First-principles data

r2SCAN+rVV10 predicts that a-Ga30As5S65 (at.%) (remark: a learned potential made the glass) has a S_vib(300 K) of 3.68 k_B per atom and a zero-point energy of 40.9 meV per atom.

PBEsol+DMFT gives orthorhombic ordered W0.5Mo0.5 [Cmmm] (cell parameters taken from TaMo) an electronic heat capacity coefficient of 1.296 mJ/(mol K²).

r2SCAN gives Cr5Mn6Al [Cmmm] an energy above the hull (EAH) of 18 meV per atom, a crystal binding energy relative to isolated atoms of 3.41 eV/atom, a density of states at the Fermi energy of 0.60 per eV per atom, an unrenormalized Sommerfeld coefficient γ0 of 17.0 mJ/(mol K²) and a D_calc of 6.01 g cm⁻³.

r2SCAN predicts that cubic Ba4Bi3MgO12 [Im-3m] has an energy above the hull (EAH) of 14 meV per atom, a crystal binding energy relative to isolated atoms of 4.66 eV/atom, a density of states at the Fermi energy of 0.08 per eV per atom, an unrenormalized Sommerfeld coefficient γ0 of 4.0 mJ/(mol K²), a D_calc of 7.53 g cm⁻³ and a ΔHf (incl. SOC) of -2.049 eV/atom.

r2SCAN predicts that tetragonal ordered Sr3In0.5Ga0.5 [I4/mmm] has an energy above the hull (EAH) of 65 meV per atom, a crystal binding energy relative to isolated atoms of 2.24 eV/atom, a density of states at the Fermi energy of 0.72 per eV per atom, an unrenormalized Sommerfeld coefficient γ0 of 6.76 mJ/(mol K²) and a D_calc of 3.39 g cm⁻³.

r2SCAN predicts that orthorhombic Mn3Pd5 [Cmmm] has a Cel of 1.6 J/(mol K).

PBEsol predicts that TiCuAl2 [P4/mmm] has a minimum optical phonon frequency ω_min at the Γ point (imaginary modes negative) of 163.0 cm^-1, a direction-averaged CLTE at 300 K of 11.49 10⁻⁶/K, a Grüneisen parameter at 300 K of 1.650, a Cp at 300 K of 91.84 J/(mol K) and a 298.15 K entropy of 102.72 J/(mol K).

PBEsol+DMFT predicts that orthorhombic ordered W0.5Mo0.5O2 [Cmmm] (uniaxial ε_[001] = -2.25%, ε⊥ = 0) has an electronic heat capacity coefficient of 2.190 mJ/(mol K²).

r2SCAN gives tetragonal Ti6IrCu [I4/mmm] an energy above the hull (EAH) of 44 meV per atom, a crystal binding energy relative to isolated atoms of 5.20 eV/atom, a density of states at the Fermi energy of 0.97 per eV per atom, an unrenormalized Sommerfeld coefficient γ0 of 18.32 mJ/(mol K²), a D_calc of 7.16 g cm⁻³ and a ΔHf (incl. SOC) of -0.307 eV/atom.

r2SCAN predicts that tetragonal Y4Mg3Ir [P4/mmm] has an energy above the hull (EAH) of 54 meV per atom, a crystal binding energy relative to isolated atoms of 3.90 eV/atom, a density of states at the Fermi energy of 0.80 per eV per atom, an unrenormalized Sommerfeld coefficient γ0 of 15.20 mJ/(mol K²), a D_calc of 5.05 g cm⁻³ and a ΔHf (incl. SOC) of -0.301 eV/atom.

r2SCAN predicts that trigonal CrTi3S6 [P-31c] has an energy above the hull (EAH) of 2 meV per atom, a crystal binding energy relative to isolated atoms of 5.02 eV/atom, a density of states at the Fermi energy of 0.42 per eV per atom, an unrenormalized Sommerfeld coefficient γ0 of 10.0 mJ/(mol K²) and a D_calc of 3.64 g cm⁻³. When Cr0.3333TiS2 (alloy) is measured, the Sommerfeld coefficient is 70 mJ/(mol K²).

PBEsol+DMFT predicts that orthorhombic Zr2TiVAs2 [Immm] has an electronic heat capacity coefficient of 8.556 mJ/(mol K²).

PBEsol+DMFT at 600 K with a fixed double counting gives orthorhombic TaNiB [Pnma] (double counting: fixed, bands: pbesol, kelvin: 600) a spectral weight on magnetic ions normalised to the total at the poorer edge of the DMFT energy gap, assigned 0 if there is no gap or a broad band sets it of 0.00 % and an electronic heat capacity coefficient by DMFT of 0.6 mJ/(mol K²).

r2SCAN+U, quasi-harmonic to first order, at constant pressure, with the electrons' part, if any predicts that trigonal ScCrTeO6 [P-31c] has a heat capacity at constant pressure at 300 K (r2SCAN+U) of 162.0 J/(mol K).

r2SCAN predicts that monoclinic Ca3Zn4Ga2 [C2/m] has an energy above the hull (EAH) of 81 meV per atom, a crystal binding energy relative to isolated atoms of 2.33 eV/atom, a density of states at the Fermi energy of 0.44 per eV per atom, an unrenormalized Sommerfeld coefficient γ0 of 9.36 mJ/(mol K²) and a D_calc of 4.49 g cm⁻³.

r2SCAN+rVV10 gives trigonal Pb2As2Po5 [P-3m1] an energy above the hull (EAH) of 85 meV per atom, a crystal binding energy relative to isolated atoms of 2.80 eV/atom, a density of states at the Fermi energy of 0.005 per eV per atom, an unrenormalized Sommerfeld coefficient γ0 of 0.099 mJ/(mol K²), a D_calc of 9.14 g cm⁻³ and a ΔHf (incl. SOC) of -0.010 eV/atom.

PBEsol+DMFT predicts that VW3N4 [Amm2] (on the lattice of TaW3N4) has an electronic heat capacity coefficient of 13.072 mJ/(mol K²).

r2SCAN gives trigonal TiCr3Ge2C2 [P3m1] an energy above the hull (EAH) of 15 meV per atom, a crystal binding energy relative to isolated atoms of 5.02 eV/atom, a density of states at the Fermi energy of 0.50 per eV per atom, an unrenormalized Sommerfeld coefficient γ0 of 9.44 mJ/(mol K²) and a D_calc of 6.30 g cm⁻³.

r2SCAN predicts that tetragonal ordered Ta0.8Nb0.2Ir [P4/mmm] has an energy above the hull (EAH) of 8 meV per atom, a crystal binding energy relative to isolated atoms of 8.03 eV/atom, a density of states at the Fermi energy of 0.70 per eV per atom, an unrenormalized Sommerfeld coefficient γ0 of 3.32 mJ/(mol K²), a D_calc of 18.64 g cm⁻³ and a ΔHf (incl. SOC) of -0.641 eV/atom.

r2SCAN gives tetragonal Ni7ZnSb2As2 [I4/mmm] an energy above the hull (EAH) of 90 meV per atom, a crystal binding energy relative to isolated atoms of 3.90 eV/atom, a density of states at the Fermi energy of 0.61 per eV per atom, an unrenormalized Sommerfeld coefficient γ0 of 17.2 mJ/(mol K²), a D_calc of 7.95 g cm⁻³ and a ΔHf (incl. SOC) of -0.161 eV/atom.

PBEsol+DMFT gives WCr2 [Fmmm] an electronic heat capacity coefficient of 5.319 mJ/(mol K²).

r2SCAN predicts that rhombohedral Hf2Mo3Cr [R-3m] has an energy above the hull (EAH) of 31 meV per atom, a crystal binding energy relative to isolated atoms of 5.61 eV/atom, a density of states at the Fermi energy of 0.58 per eV per atom, an unrenormalized Sommerfeld coefficient γ0 of 8.16 mJ/(mol K²), a D_calc of 11.16 g cm⁻³ and a ΔHf (incl. SOC) of -0.096 eV/atom.

r2SCAN+rVV10 predicts that tetragonal ordered Hg0.5Cd0.5S [I-42d] has a vib. entropy (50 K) of 19.4 J/(mol K), a vib. entropy (100 K) of 37.0 J/(mol K), a vib. entropy (200 K) of 63.2 J/(mol K), a vib. entropy (298 K) of 81.2 J/(mol K), a vib. entropy (600 K) of 114.8 J/(mol K) and a vib. entropy (1000 K) of 140.0 J/(mol K).

PBEsol+DMFT gives tetragonal ordered MnGe0.5Sn0.5 [P4/mmm] (cell parameters taken from Mn2GeAl) an electronic heat capacity coefficient of 10.058 mJ/(mol K²).